First-principles data

monoclinic AgAlTeS (Cc) by DD-RSH-CAM with spin-orbit coupling → theoretical band gap E_g 2.8 eV
zinc-blende ZnS (F-43m), vacancy of Zn next to interstitial H by HSE06 (remark: the host may rearrange around v_Zn–H_i(+1)) → (+/-) charge transition level above the VBM 0.53 eV, (+/-) charge transition level below the CBM 2.84 eV